[r2SCAN] Pb3 Se1 Te2 [Pmmn, #59]: cell volume (12 atoms) = 399.0 Å³
[PBEsol] N2 Nb1 V1 [Pmm2, #25]: unit-cell volume (4 atoms) = 38.19 Å³
[r2SCAN] Ga2 Mg1 Sc3 [P-3m1, #164]: conventional cell volume (Z = 2) = 236.3 Å³, volume per atom = 19.69 Å³
[PBE] ordered KI₀.₅Br₀.₅ [P4/mmm, #123]: unit cell volume (4 atoms) = 168.8 Å³
[r2SCAN+D3(BJ)] S8 Ta1 W3 [Pmm2, #25]: unit cell volume = 219.1 Å³, number of atoms in the cell = 12
[PET-OMAD-S (machine-learned potential)] Al2 Cu5 Pt1 [R-3m, #166]: unit cell volume (hexagonal axes) = 299.2 Å³, number of atoms in the cell = 24
[SevenNet-0 (machine-learned potential)] La1 Ni3 Pd1 Pt1 [Imma, #74]: conventional cell volume (24 atoms) = 384.9 Å³
[r2SCAN+D3(BJ)-ATM] ordered CuAl₀.₅In₀.₅W₂O₈ [C2, #5]: cell volume V = 527.1 Å³, number of atoms in the cell = 48
[r2SCAN] Ba3Ru2O9 [Cmcm]: conventional cell volume = 842.8 Å³, number of formula units Z = 4
[r2SCAN] Cd1 O3 Pb1 [R-3, #148]: unit cell volume (hexagonal axes, Z = 6) = 420.0 Å³
[PBEsol] ordered SrZr₀.₅Ti₀.₅O₃ [P4mm, #99]: cell volume = 130.7 Å³, number of atoms in the cell = 10
[LDA] antimony [I4/mmm, #139]: conventional cell volume = 53.91 Å³, number of atoms in the cell = 2, volume per atom = 26.96 Å³
[PBEsol] Au1 Na1 S1 [Cmcm, #63]: unit-cell volume (Z = 4) = 272.4 Å³
[r2SCAN] B2 C1 Ir2 Pa1 [I4/mmm, #139]: conventional cell volume = 150.0 Å³, number of atoms in the cell = 12, volume per atom = 12.50 Å³
[HSE06] RaNiO3 [P63/mmc]: cell volume (Z = 2) = 139.2 Å³
[r2SCAN] Au1 Cu2 Zn2 [I4/mmm, #139]: unit-cell volume = 135.2 Å³, number of formula units Z = 2
[r2SCAN+U] Rb2Fe2O3 [Cm]: volume of the unit cell = 298.9 Å³, number of formula units Z = 2, volume per atom = 21.35 Å³
[r2SCAN+SOC] RbK2WS4 [I-42m]: cell volume (Z = 2) = 475.2 Å³, volume per atom = 29.70 Å³
[PET-OMAD-S (machine-learned potential)] Cd1 Sb2 [I4₁22, #98]: unit cell volume (12 atoms) = 366.8 Å³, volume per atom = 30.56 Å³
[PBE] manganese(II) oxide [R-3m, #166]: unit cell volume (hexagonal axes) = 65.30 Å³, number of atoms in the cell = 6, volume per atom = 10.88 Å³
[r2SCAN] Pd1 Sb1 Ti2 [P4/mmm, #123]: cell volume V (4 atoms) = 69.04 Å³
[r2SCAN] Mo10 Nb1 Ta1 W4 [P4/mmm, #123]: unit cell volume = 254.8 Å³, number of formula units Z = 1, volume per atom = 15.93 Å³
[r2SCAN] In2 Ni9 Sb1 [P-3m1, #164]: volume of the unit cell = 150.9 Å³, number of atoms in the cell = 12, volume per atom = 12.58 Å³
[HSE06] Au1 Bi1 O2 [P6₃/mmc, #194]: cell volume = 146.9 Å³, number of formula units Z = 2, volume per atom = 18.36 Å³
[r2SCAN+U+rVV10] Br14 Mn3 Na6 [P3, #143]: cell volume = 676.0 Å³, number of atoms in the cell = 23
[PET-OMat-S (machine-learned potential)] B1 In3 N4 [Imm2, #44]: unit cell volume (Z = 2) = 220.8 Å³
[LDA] ordered Ga₀.₅Al₀.₅N [R3m, #160]: unit cell volume (hexagonal axes, 12 atoms) = 128.4 Å³
[r2SCAN] ordered BaLaZr₁.₅Ti₀.₅N₅ [I4mm, #107]: conventional cell volume (36 atoms) = 569.2 Å³, volume per atom = 15.81 Å³
[r2SCAN+rVV10] Bi1 Cs2 F6 Tl1 [Fm-3m, #225]: volume of the unit cell = 914.8 Å³, number of atoms in the cell = 40
[SevenNet-0 (machine-learned potential)] wolframite-type ScTaO4 [P2/c]: volume of the conventional unit cell (Z = 2) = 144.0 Å³
[PBEsol] Au2 In1 Ti3 [P4/mmm, #123]: unit-cell volume (Z = 1) = 102.1 Å³
[Stillinger-Weber (force field)] Cd2 Hg1 Se3 [P-4m2, #115]: cell volume V (Z = 2) = 334.0 Å³